DFT results

Crystal  Symmetry  Functional  Remark  Result
tetragonal Cd<sub>2</sub>K<sub>2</sub>OTe<sub>2</sub>  I4/mmm, tetragonal  DFT (PBEsol)  -  volume of the unit cell (14 atoms) 369.2 Å³; volume per atom 26.37 Å³
orthorhombic Au<sub>2</sub>Cr  Pnma, orthorhombic  r2SCAN meta-GGA  not the ground state  volume of the conventional unit cell (Z = 4) 204.5 Å³
rhombohedral Al<sub>6</sub>As<sub>5</sub>Bi<sub>2</sub>Ga  R3m, rhombohedral  r2SCAN meta-GGA  -  unit-cell volume (hexagonal axes) 1064 Å³; number of atoms in the cell 42; volume per atom 25.32 Å³
CdZn2Se2Te  P3m1  DFT (PBEsol)  -  conventional cell volume (Z = 1) 156.4 Å³
orthorhombic MgO<sub>2</sub>Zn  Pmn2<sub>1</sub>, orthorhombic  PET-OMat-S+D3(BJ) (machine-learned potential)  -  cell volume 100.4 Å³; number of formula units Z 2
tetragonal C<sub>2</sub>MoTa  P4/mmm, tetragonal  DFT (PBE)  -  unit cell volume 43.29 Å³; number of atoms in the cell 4
ScAl3O6  R3  BLYP  -  unit cell volume (hexagonal axes, Z = 3) 290.6 Å³
trigonal Na<sub>6</sub>OTe<sub>5</sub>  P31m, trigonal  DFT (PBEsol)  -  volume of the unit cell 364.1 Å³; number of formula units Z 1
HfSn2  I4/mcm  DFT (PBEsol)  -  cell volume V (12 atoms) 294.4 Å³
LaAcNb2O8  I-4  r2SCAN meta-GGA  -  unit cell volume 353.5 Å³; number of atoms in the cell 24
monoclinic NbScSe<sub>4</sub>  C2/m, monoclinic  r2SCAN meta-GGA  -  conventional cell volume (Z = 4) 676.1 Å³
rhombohedral Co<sub>4</sub>Ge<sub>2</sub>Ni  R-3m, rhombohedral  SevenNet-l3i5 (machine-learned potential)  -  cell volume V (hexagonal axes, 21 atoms) 260.0 Å³
orthorhombic SSc<sub>2</sub>Se<sub>2</sub>  Immm, orthorhombic  mBEEF  -  cell volume V 238.6 Å³; number of atoms in the cell 10
tetragonal SiTi  P4/mmm, tetragonal  DFT-LDA  -  unit cell volume (Z = 1) 27.44 Å³
orthorhombic Cu<sub>2</sub>FePd<sub>4</sub>Pt<sub>2</sub>  Imm2, orthorhombic  DFT (PBEsol)  -  unit cell volume 247.5 Å³; number of formula units Z 2; volume per atom 13.75 Å³
tetragonal C<sub>2</sub>LaMo<sub>2</sub>  I4/mmm, tetragonal  HSEsol  -  unit cell volume 146.6 Å³; number of atoms in the cell 10
orthorhombic MgSe<sub>2</sub>TeZn<sub>2</sub>  Imm2, orthorhombic  DFT (PBEsol)  -  conventional cell volume (12 atoms) 305.6 Å³
LiAlPBr  P63mc  PET-MAD-S 1.6 (machine-learned potential)  -  unit cell volume 197.9 Å³; number of atoms in the cell 8
monoclinic BN<sub>5</sub>Sr<sub>2</sub>  P2/m, monoclinic  r2SCAN meta-GGA  -  conventional cell volume (8 atoms) 132.2 Å³; volume per atom 16.53 Å³
LiHgSnSb2  P-4m2  DFT (PBE)  -  conventional cell volume 157.9 Å³; number of atoms in the cell 5
Ti2CGa MAX phase  P63/mmc  DFT (PBE)  -  volume of the unit cell 110.5 Å³; number of atoms in the cell 8; volume per atom 13.81 Å³
rhombohedral BNaO<sub>2</sub>  R-3c, rhombohedral  r2SCAN meta-GGA  -  unit cell volume (hexagonal axes) 1256 Å³; number of formula units Z 18; volume per atom 17.45 Å³
monoclinic PtS<sub>6</sub>SbV  P2/c, monoclinic  r2SCAN+rVV10  -  unit cell volume (36 atoms) 734.4 Å³
cubic TiW<sub>3</sub>  Fm-3m, cubic  r2SCAN-L  -  unit cell volume 255.3 Å³; number of atoms in the cell 16
tetragonal AgNaS<sub>4</sub>SnZn  I-4, tetragonal  HSE06 hybrid DFT  -  unit cell volume 384.2 Å³; number of atoms in the cell 16
trigonal Al<sub>3</sub>CuNi  P3m1, trigonal  SevenNet-0 (machine-learned potential)  -  cell volume (5 atoms) 71.89 Å³; volume per atom 14.38 Å³
triclinic Hf<sub>2</sub>O<sub>6</sub>Si  P-1, triclinic  r2SCAN meta-GGA  -  unit cell volume (72 atoms) 799.9 Å³; volume per atom 11.11 Å³
trigonal MoP<sub>4</sub>Re<sub>2</sub>Ta  P3m1, trigonal  DFT (PBEsol)  -  cell volume 114.7 Å³; number of atoms in the cell 8; volume per atom 14.33 Å³
cubic Ni<sub>2</sub>Zn<sub>11</sub>  I-43m, cubic  DFT (PBEsol)  -  cell volume V 677.0 Å³; number of atoms in the cell 52
LuFe6Sn6  P6/mmm  DFT (PBE)  -  unit cell volume 225.4 Å³; number of atoms in the cell 13
SrPtGa2  Cmcm  r2SCAN meta-GGA  -  volume of the conventional unit cell (16 atoms) 346.7 Å³
trigonal ordered Ge<sub>0.25</sub>Si<sub>0.75</sub>O<sub>2</sub>  P321, trigonal  MACE-MPA-0 (machine-learned potential)  -  unit cell volume 402.1 Å³; number of atoms in the cell 24